r²SCAN0 predicts that trigonal Fr2HfCl6 in P-3m1 has a computed band gap of 6.65 eV.

HSE06 gives monoclinic Pb2YRuO6 in C2/m a computed band gap of 1.48 eV.

optB86b-vdW gives V3MoS5Se3 in P3m1 (on the lattice of W3MoS5Se3) a computed band gap of 0.00 eV.

HSE06 gives tetragonal Nb2MnPt9 in P4/mmm a computed band gap of 0.00 eV.

r2SCAN gives monoclinic Hf3Al7 in C2/m a computed band gap of 0.00 eV.

HSE06 predicts that K3RbAu2P2 in Pm has a computed band gap of 1.51 eV.

PBEsol predicts that YTiF6 in Fm-3m (+1% biaxial strain in the (110) plane, other dimensions held) has a computed band gap of 0.00 eV.

HSE06 gives triclinic C17H17BrN2 in P-1 a computed band gap of 4.24 eV.

HSE06 gives tetragonal PrZnSbO in P4/nmm (remark: 4f levels left out) a computed band gap of 0.75 eV.

r2SCAN gives Ni3P in Pnma a computed band gap of 0.00 eV. Measurements on Ni3P (I-4) find a band gap of 0 eV (a metal, no gap).

HSE06 gives monoclinic K2NiPbO4 in P2/m a computed band gap of 2.46 eV.

HSE06 gives SrZrF6 in Fm-3m a computed band gap of 9.32 eV.

r²SCAN+U gives rhombohedral YCr(BO3)2 in R-3 a computed band gap of 3.35 eV.

HSE06 gives CsErSiS4 in P212121 (remark: 4f levels left out) a computed band gap of 3.97 eV.

r2SCAN gives hexagonal Zn3BeAl8O16 in P6_3mc a computed band gap of 4.98 eV.

HISS+SOC gives trigonal SnHf3CGe3 in P3m1 (on the lattice of SnPb3CGe3) a computed band gap of 0.00 eV.

HSE06 gives TiO2 in I4/mmm a computed band gap of 4.38 eV. Experiment gives TiO2 (TiO2(B)) a band gap of 3.0 eV (n-type).

HSE06 gives Ce(PO4)Cl in C2/m a computed band gap of 2.23 eV.

HSE06 predicts that orthorhombic ZnNi2TeO6 in Pnnm has a computed band gap of 3.12 eV.

HSE06+D3 gives SiTe in Pnma a computed band gap of 0.30 eV. Measurements on SiTe (amorphous) find an optical gap of 1.24 eV (mobility edge to mobility edge transition, pump-probe reflectivity).

HSE06 gives rhombohedral Ca2LaSbO6 in R-3 a computed band gap of 5.64 eV.

rVV10 gives trigonal Sb4TeSe3I4 in P3m1 a computed band gap of 0.96 eV.

LDA gives rhombohedral Zn3Ga2Se6 in R3 (-1% uniaxial strain along [0001]) a computed band gap of 1.11 eV.

r2SCAN predicts that hexagonal CaPt2B in P6_222 has a computed band gap of 0.00 eV.

HSE06 predicts that triclinic C16H24N2NiO14S2 in P-1 has a computed band gap of 2.15 eV.

HSE06 predicts that monoclinic Rb2CaSn2Se4(100) in C2/m (7.7 Å film) has a computed band gap of 2.08 eV.

r2SCAN gives Ac3Os in R-3c a computed band gap of 0.00 eV.

HSE06 predicts that trigonal MnSnCl6 in P312 (on the lattice of MgSnCl6) has a computed band gap of 2.22 eV.

HSE06 gives MgZn5S2Te4 in Cm a computed band gap of 2.20 eV.

HSE06 predicts that orthorhombic AgCuSe in Cmcm has a computed band gap of 0.68 eV.

MN12-SX predicts that tetragonal SrMg2Bi2 in I4/mmm (-2% biaxial strain in the (001) plane) has a computed band gap of 0.86 eV.

HSE06 gives orthorhombic ZnSeO4 in Pmn2_1 a computed band gap of 4.53 eV.